Calculated properties

Compound; Symmetry; Method; Result
ZnGe2O5; C2/c, no. 15; r2SCAN; unit cell volume (Z = 4) 362.8 Å³
ScTaO4; P-4m2, no. 115; PBEsol; "unit cell volume 62.31 Å³; number of formula units Z 1"
Sr5Cu2O8; I4/mmm, no. 139; r2SCAN+U; "volume of the conventional unit cell 424.5 Å³; number of formula units Z 2"
Li2ZnZr2N4; P3m1; HSE06; "unit cell volume (9 atoms) 99.81 Å³; volume per atom 11.09 Å³"
Ba3NiRu2Ir3As6; F222, no. 22; r2SCAN; "unit cell volume (Z = 4) 1280 Å³; volume per atom 21.34 Å³"
CaHfRh4Si4; P4/mmm, no. 123; r2SCAN; "unit cell volume 157.5 Å³; number of formula units Z 1; volume per atom 15.75 Å³"
K2YInO4; P2/m, no. 10; r2SCAN; "volume of the unit cell (Z = 1) 122.1 Å³; volume per atom 15.26 Å³"
MnCo2Ni5; Cmmm, no. 65; PBEsol; "unit cell volume 169.2 Å³; number of atoms in the cell 16; volume per atom 10.58 Å³"
Pt2Pd2SiGe3; Pm, no. 6; PBE; "unit cell volume 131.1 Å³; number of formula units Z 1"
SrAcMgAsO6; P42/mmc; r2SCAN; unit cell volume (20 atoms) 236.8 Å³
NiPdAu7; P-31m, no. 162; PBEsol; cell volume V (18 atoms) 288.1 Å³
MgCo2O3; P-3m1, no. 164; r2SCAN+U; "cell volume 57.54 Å³; number of atoms in the cell 6"